{"compound": "monoclinic LaBa5", "space_group": "Cm, monoclinic", "method": "r²SCAN", "mean atoms-in-molecules (AIM) basin volume for Ba [Å^3]": 55.5, "mean atoms-in-molecules (AIM) basin volume for La [Å^3]": 83.8}
{"compound": "vertical MgCl2/HfSSe heterostructure of monolayers", "method": "r2SCAN+rVV10 with HSE06 band edges", "remark": "this method failed a lab check: barrier for holes", "valence-band edge of the bottom layer above that of the top layer [eV]": 2.98}
{"compound": "tetragonal Al6CoSr", "space_group": "P4/mmm, tetragonal", "method": "r²SCAN", "real part of the dielectric function at 633 nm": 6.8, "absorptive part ε_2 of the complex permittivity for 633 nm light": 20}
{"compound": "tetragonal Ag4Mg2Sr", "space_group": "I4/mmm, tetragonal", "method": "r²SCAN", "E_f [eV atom⁻¹]": -0.23}
{"compound": "hexagonal AlYSi", "space_group": "P-62m, hexagonal", "method": "r²SCAN", "D_calc [g cm⁻³]": 4.091, "average nearest-neighbor distance ⟨d_NN⟩ [angstrom]": 2.693, "lattice parameter a [angstrom]": 7.012, "unit-cell edge length c [angstrom]": 4.117, "mean distance d_avg of the 11 nearest atoms from the Y site [angstrom]": 3.075}
{"compound": "tetragonal BaSiCl4F2", "space_group": "I4/mmm, tetragonal", "method": "AM05", "remark": "doubtful", "conduction-band effective mass [m_e]": 0.54}
{"compound": "Ca2Pd2Pt2P3", "space_group": "I-4m2", "method": "r²SCAN", "D_calc [g cm⁻³]": 8.02, "signed distance to the hull of all other phases (positive above) [meV/atom]": -13, "cohesive energy per atom [eV atom⁻¹]": 4.83, "total DOS at the Fermi energy [per eV per atom]": 0.34}
{"compound": "trigonal Al8Mg3Y", "space_group": "P3m1, trigonal", "method": "r²SCAN", "g(E_F) [per eV per atom]": 0.31}
{"compound": "trigonal In4Rb2O7", "space_group": "P-31m, trigonal", "method": "HSE06", "calculated energy gap [eV]": 3.03}
{"compound": "rhombohedral SnCdF6", "space_group": "R-3, rhombohedral", "method": "r2SCAN+SOC", "spin splitting of the valence band [meV]": 0.00, "spin-splitting parameter α of the valence band [eV Å]": 0.00, "energy separation of the spin-split conduction bands [meV]": 0.00, "k-linear conduction-band spin-splitting coefficient [eV Å]": 0.00}
{"compound": "GdCrVO6", "space_group": "Cc", "method": "r2SCAN+U", "VB effective density of states at 300 K [cm⁻³]": 6.5e+20, "VB1–VB2 splitting in the spin channel of the VBM [eV]": 0.00, "ΔE to VB top of opposite spin [eV]": 1.03}
{"compound": "K4CuPu3O12", "space_group": "I4/mmm", "method": "r2SCAN+U", "E_f [eV atom⁻¹]": -2.29}